Simulation summary

Calculations on Ir2ZrSi2 (space group I4/mmm, no. 139) with r2SCAN yield a unit cell volume of 154.7 Å³ and a number of formula units Z of 2. With r2SCAN, we obtain for Rb2Ge2Se5 (space group C2/c, no. 15) a conventional cell volume of 2452 Å³ and a number of formula units Z of 8. With r2SCAN, we obtain for Ge5S6 (space group F-43m, no. 216) a volume of the unit cell of 1196 Å³ and a number of atoms in the cell of 44. With r2SCAN, we obtain for Rh2Y6Ge (space group Immm, no. 71) a conventional cell volume of 915.5 Å³ and a number of formula units Z of 4. With r2SCAN, we obtain for In2SrBa2As3P (space group Cm, no. 8) a conventional cell volume (18 atoms) of 538.0 Å³ and a volume per atom of 29.89 Å³. With r2SCAN, we obtain for GeSi4C5 (space group Cm, no. 8) a cell volume V of 212.6 Å³ and a number of formula units Z of 2. With r²SCAN+U, we obtain for calcite-type CoCO3 a volume of the unit cell (hexagonal axes, Z = 6) of 281.1 Å³ and a volume per atom of 9.370 Å³. With MACE-MPA-0 (a learned potential that was trained on PBE), at its own relaxed structure and not DFT's, we obtain for BaH2 (space group Pnma) a cell volume (Z = 4) of 220.0 Å³. Calculations on YSrKCl6 (space group P-31c, no. 163) with r²SCAN+rVV10 yield a conventional cell volume of 571.7 Å³, a number of formula units Z of 2 and a volume per atom of 31.76 Å³. Calculations on CuAu-type InCuS2 with PBEsol yield a volume of the conventional unit cell of 83.17 Å³ and a number of formula units Z of 1. Calculations on C9H16Cl2NO8Pr (space group P-1, no. 2) with r²SCAN+rVV10 yield a volume of the unit cell (74 atoms) of 742.2 Å³. With rev-vdW-DF2, we obtain for Fe4STe3 (space group P4mm) a unit cell volume of 160.8 Å³ and a number of formula units Z of 1. Calculations on ordered Cs2K0.5Na0.5As (space group P-6m2, no. 187) with PBEsol yield a unit cell volume of 323.9 Å³, a number of atoms in the cell of 8 and a volume per atom of 40.49 Å³. Calculations on Nb8Cu2O21 (space group C2/m, no. 12) with r2SCAN yield a unit cell volume of 682.0 Å³ and a number of formula units Z of 2. With r2SCAN, we obtain for NaCuOF (space group Pmmm) a volume of the conventional unit cell (4 atoms) of 46.28 Å³ and a volume per atom of 11.57 Å³. With PET-OMat-S (machine-learned potential), we obtain for TaV2W3 (space group Cmmm) a unit-cell volume of 187.1 Å³, a number of formula units Z of 2 and a volume per atom of 15.59 Å³. With MS-B86bl, we obtain for SnAu3 (space group Pmmn, no. 59) a unit-cell volume of 149.1 Å³ and a number of formula units Z of 2. With HSE06+D3, we obtain for antiperovskite Na3OCl a unit cell volume (5 atoms) of 84.00 Å³ and a volume per atom of 16.80 Å³. With r²SCANh, we obtain for Ni3B (space group Pnma, no. 62) a volume of the conventional unit cell of 144.8 Å³ and a number of formula units Z of 4. With PBEsol, we obtain for rock-salt LaP (space group Fm-3m, no. 225) a cell volume (8 atoms) of 213.7 Å³. With PET-OMat-S (machine-learned potential), we obtain for AuAlC2N4 (space group C2/m) a cell volume (Z = 2) of 196.2 Å³. With MACE-MPA-0 (machine-learned potential), we obtain for In3GaP4 (space group Amm2) a cell volume V of 404.5 Å³ and a number of formula units Z of 2. Calculations on Pb4GeSe5 (space group I4) with PBEsol yield a unit-cell volume of 544.7 Å³, a number of formula units Z of 2 and a volume per atom of 27.24 Å³. With r²SCAN+D3(BJ)-ATM, we obtain for Pd8SnAs2 (space group P-1) a conventional cell volume of 172.4 Å³ and a number of formula units Z of 1. With LDA, we obtain for AlAu2Mg (space group P6_3/mmc, no. 194) a volume of the unit cell of 138.0 Å³ and a number of atoms in the cell of 8. With PBEsol, we obtain for Be3Hg2ZnTe6 (space group P3m1) a unit cell volume (12 atoms) of 322.9 Å³ and a volume per atom of 26.90 Å³. Calculations on Sc2MgO4 (space group Cmc2_1, no. 36) with r2SCAN yield a unit cell volume (Z = 4) of 294.8 Å³ and a volume per atom of 10.53 Å³. Calculations on AlMnMg2O5 (space group Ima2, no. 46) with PBE+U yield a cell volume V (Z = 4) of 379.8 Å³. Calculations on PbHgLi2Te4 (space group I-42m, no. 121) with SOGGA yield a unit cell volume (16 atoms) of 513.8 Å³. Calculations on La2ZnCoO6 (space group R-3) with r²SCAN+U yield a cell volume V (hexagonal axes, Z = 3) of 348.0 Å³. Calculations on ZnCs2GeTe4 (space group I-42m, no. 121) with HSE06 yield a cell volume of 613.4 Å³ and a number of formula units Z of 2. Calculations on ordered Zr0.5Ti0.5VN (space group Pm, no. 6) with PET-OMat-S (machine-learned potential) yield a unit cell volume (6 atoms) of 74.17 Å³.